Computed values

Ni8Pt in I4/mmm, #139 was studied in DFT-r2SCAN, where its unit cell volume (18 atoms) equals 200.2 Å³.

Mn3Ni24Ge5 in R-3m, #166 was studied in DFT-r2SCAN, where its unit cell volume (hexagonal axes, 96 atoms) equals 1065 Å³.